First-principles data

formula  symmetry  theory  volume of the unit cell (hexagonal axes) [Å³]  number of formula units Z
CsGa7  R-3m  r2SCAN  1104  6